Computed values

Compound & Space group & Theory & Remark & Result \\
\hline
LaNiGe & P4/nmm & vdW-DF3-opt1 & - & unit-cell volume 121.3 Å³; number of formula units Z 2 \\
Ta$_2$WS$_6$ & C2/m & rev-vdW-DF2 & - & unit-cell volume (Z = 2) 337.8 Å³ \\
Ba₂HFI₂ & P4̄m2, no. 115 & optB88-vdW & - & unit-cell volume (6 atoms) 173.4 Å³ \\
BaPdZn3 & Pm-3m & MACE-MPA-0 (machine-learned potential) & - & unit-cell volume (Z = 1) 123.1 Å³ \\
Ca2CuN & Cmcm & r2SCAN & - & unit-cell volume (Z = 4) 305.4 Å³; volume per atom 19.09 Å³ \\
MgCd2Tl & I4/mmm & r2SCAN & - & unit-cell volume 184.9 Å³; number of atoms in the cell 8; volume per atom 23.11 Å³ \\
HgPbS2 & P-6m2 & rev-vdW-DF2 & - & unit-cell volume (Z = 2) 260.2 Å³; volume per atom 32.52 Å³ \\
Hg3Se2S & C2 & r2SCAN+rVV10 & - & unit-cell volume (12 atoms) 304.8 Å³ \\
Ba2Bi2O2TeS2 & C2/m & r2SCAN & - & unit-cell volume 495.3 Å³; number of formula units Z 2 \\
Sr2IrBiO6 & P-1 & PBEsol & not the ground state & unit-cell volume (10 atoms) 141.0 Å³ \\
CaAs2 & P21/m & r2SCAN & - & unit-cell volume (Z = 2) 138.6 Å³ \\
TlSe-type InGaTe$_2$ & I4/mcm & r2SCAN & - & unit-cell volume 494.8 Å³; number of formula units Z 4 \\
LiGaSe$_2$ & P$\bar{4}$m2 & PET-MAD-S 1.6 (machine-learned potential) & - & unit-cell volume 92.41 Å³; number of atoms in the cell 4 \\
rhombohedral Sb & R-3m & AM05 & - & unit-cell volume (hexagonal axes, 6 atoms) 184.6 Å³ \\
Mg$_8$SSe$_7$ & P3m1 & HSE06 & - & unit-cell volume 412.1 Å³; number of atoms in the cell 16; volume per atom 25.76 Å³ \\
CaCuH$_3$ & Pm$\bar{3}$m & PBEsol & - & unit-cell volume (Z = 1) 45.16 Å³ \\